PBEsol+DMFT run on Ti2NbCN2 (I4/mmm), (001) surface, 12.8 Å film finished: largest local d moment surviving at long times in the paramagnet = 0.069 Bohr magnetons, largest instantaneous d-shell moment m_inst = 1.638 Bohr magnetons, QP mass enhancement = 1.131
PBEsol+DMFT run on MoW2FeS4 (P-1) finished: largest local d moment surviving at long times in the paramagnet = 2.966 Bohr magnetons, largest instantaneous d-shell moment m_inst = 3.066 Bohr magnetons
PBEsol+DMFT run on orthorhombic NiGe, -2% [001] uniaxial strain finished: largest local d moment surviving at long times in the paramagnet = 0.040 Bohr magnetons, largest instantaneous d-shell moment m_inst = 0.984 Bohr magnetons, QP mass enhancement = 1.155
PBEsol+DMFT run on ErPd2Sn (Fm-3m), (110) surface, 4.7 Å film finished: largest local d moment surviving at long times in the paramagnet = 0.012 Bohr magnetons, largest instantaneous d-shell moment m_inst = 0.708 Bohr magnetons, QP mass enhancement = 1.009
PBEsol+DMFT run on FeCo2Al (P4/mmm) finished: largest local d moment surviving at long times in the paramagnet = 2.405 Bohr magnetons, largest instantaneous d-shell moment m_inst = 2.655 Bohr magnetons
PBEsol+DMFT run on MoPb2S4Se2 (P-3m1) finished: largest local d moment surviving at long times in the paramagnet = 0.454 Bohr magnetons, largest instantaneous d-shell moment m_inst = 1.907 Bohr magnetons, QP mass enhancement = 1.156
PBEsol+DMFT run on inverse Heusler Fe2CoSi finished: largest local d moment surviving at long times in the paramagnet = 2.410 Bohr magnetons, largest instantaneous d-shell moment m_inst = 2.654 Bohr magnetons
PBEsol+DMFT run on VMn2As (Fm-3m), (110) slab, film thickness 8.0 Å finished: largest local d moment surviving at long times in the paramagnet = 1.131 Bohr magnetons, largest instantaneous d-shell moment m_inst = 2.272 Bohr magnetons, QP mass enhancement = 1.907